Ba(N₃)I in P2₁/m, no. 11; DFT-HSE06; calculated smallest valence-to-conduction band separation at the same k-point: 4.08 eV
NaMnCrCl₆ in R3, no. 146; DFT-r2SCAN; calculated smallest valence-to-conduction band separation at the same k-point: 1.93 eV
CdSnSCl₂ in Cmcm, no. 63; DFT-HSE06; calculated smallest valence-to-conduction band separation at the same k-point: 3.35 eV
Ac₂SiO₄Se in Pbcm, no. 57; DFT-HSE06; calculated smallest valence-to-conduction band separation at the same k-point: 3.75 eV; calculated SOC-corrected band gap: 3.71 eV; density ρ: 7.40 g/cm³; decomposition energy (negative if stable): -31 meV per atom